Crystal, Symmetry, Case, Theory, Result
tetragonal Ce₂PoO₂, "I4/mmm, tetragonal", -, r2SCAN, N_v at 300 K 1.2e+20 cm^-3; ΔE to next VB (same spin) 0.19 eV; energy distance to the opposite-spin VBM 1.10 eV
rhombohedral CaGa₂P₂, "R-3m, rhombohedral", temperature: 300, "Boltzmann equation in PET-MAD, on a structure that the potential relaxed and DFT didn't", "coherence (tunnelling) conductivity normalised to total κ_L at 300 K (BTE, MLIP force constants) 1.00 %; 4-phonon scattering normalised by total scattering for heat-transporting modes at 300 K (phonon Boltzmann equation, MLFF) 6.0 %; phonon mean-free-path at a normalised accumulated thermal conductivity of 0.5 at 300 K (Peierls–Boltzmann equation, ML interatomic potential) 35.5 nm; lattice thermal conductivity along the a axis at 300 K from the Boltzmann transport equation with a machine learning interatomic potential 9.92 W/m-K; BTE-calculated LTC along the b axis at 300 K using a machine-learning force field (MLFF) 9.92 W/m-K; lattice thermal conductivity κ_L in the c direction at 300 K from the phonon BTE with a machine learning interatomic potential 9.27 W/m-K"